Calculated properties

Compound  Space group  System  Method  Result
RhCo₄Hf  F-43m  -  r²SCAN  spectral position of the reflectivity minimum 560 nm; reflectivity at the dip wavelength 53 %
Zn₂MgO₃  Cc  -  r²SCAN  Frohlich parameter (hole) 3.2; electron Fröhlich coupling constant 0.96
AlCu₂PtSc₄  R-3m  neutral Cu-site vacancy, Cu-rich conditions  r²SCAN  unrelaxed formation energy E_f 1.14 eV; total magnetic moment change ΔM 0.0 μB
BiAuBr6  P-1  -  r²SCAN+rVV10  electron effective mass me* at 8° to [1−10] 1.2 m₀; electron effective mass m* along a direction tilted 23° from the reciprocal axis a* 3.4 m₀